| crystal | symmetry | method | result |
|---|---|---|---|
| Sr2Pd2SiGe5 | Amm2 | DFT-PBEsol | conventional cell volume 396.3 Å³; number of atoms in the cell 20; volume per atom 19.82 Å³ |
| NpIr₂ | #227 | DFT (LDA) | conventional cell volume (24 atoms) 405.7 Å³; volume per atom 16.90 Å³ |
| LaPt₂GeSi | #129 | DFT (r2SCAN) | conventional cell volume (Z = 2) 188.6 Å³ |
| cotunnite HfO2 | Pnma | PET-MAD-S 1.6 (machine-learned potential) | conventional cell volume 119.0 Å³; number of atoms in the cell 12 |
| TaCu3 | P63/mmc | SevenNet-0 (machine-learned potential) | conventional cell volume (Z = 2) 104.3 Å³; volume per atom 13.04 Å³ |
| HoCuIn | P-62m | DFT (r2SCAN) | conventional cell volume (Z = 3) 184.2 Å³ |
| Rb2GeBr3Cl2I | Cm | DFT-PBEsol | conventional cell volume (Z = 2) 576.2 Å³ |
| ZrTi₂B₄C | #166 | DFT (r2SCAN) | conventional cell volume (hexagonal axes, 24 atoms) 230.4 Å³; volume per atom 9.600 Å³ |
| CaIn₆Ga₂ | #12 | DFT (r2SCAN) | conventional cell volume 446.6 Å³; number of atoms in the cell 18 |
| Mg₂Si (dimagnesium silicide) | #225 | r2SCAN0 | conventional cell volume (Z = 4) 251.1 Å³; volume per atom 20.93 Å³ |
| Ba₃PN | #62 | DFT (r2SCAN) | conventional cell volume (Z = 4) 586.4 Å³; volume per atom 29.32 Å³ |
| VNi₂Ge | #11 | DFT-PBEsol | conventional cell volume 95.09 Å³; number of atoms in the cell 8 |
| Co₃NiSiGe | #156 | DFT-PBEsol | conventional cell volume (6 atoms) 64.90 Å³ |
| Mg₂Ge₂AsP₃ | #5 | PET-OMAD-S (machine-learned potential) | conventional cell volume (16 atoms) 360.9 Å³ |
| TiHfCN | #160 | DFT-PBEsol | conventional cell volume (hexagonal axes, Z = 3) 128.9 Å³ |
| Sr₂Ru₂O₇ | #227 | DFT (r2SCAN) | conventional cell volume (Z = 8) 1138 Å³ |
| Li₂CaAg₃ | #164 | DFT (LDA) | conventional cell volume (6 atoms) 107.8 Å³; volume per atom 17.97 Å³ |
| Cs₃SCl | #62 | DFT (r2SCAN) | conventional cell volume 854.8 Å³; number of formula units Z 4 |
| Ru₃Ir | #221 | DFT (r2SCAN) | conventional cell volume (Z = 1) 54.80 Å³; volume per atom 13.70 Å³ |
| Na₂MgC₂O₆ | #148 | DFT-PBEsol | conventional cell volume (hexagonal axes, 33 atoms) 344.8 Å³; volume per atom 10.45 Å³ |
| LaO₂ | #71 | r2SCAN+rVV10 | conventional cell volume (Z = 4) 195.7 Å³; volume per atom 16.31 Å³ |
| SrP₄ | #14 | hybrid DFT (HSE06) | conventional cell volume 253.2 Å³; number of atoms in the cell 10 |
| GaB2N2P | P3m1 | DFT (LDA) | conventional cell volume 57.05 Å³; number of formula units Z 1 |
| Pb3Sn2Se4Te | R3m | DFT-PBEsol | conventional cell volume (hexagonal axes) 854.3 Å³; number of formula units Z 3 |